DFT results

At the r²SCAN level, orthorhombic MgGa<sub>3</sub>Sn (Pmmn, no. 59) shows a lightness (L*) of 92, a CIELAB a* (+ red, − green) of -1, a color parameter b* of -1 and a C* of 2.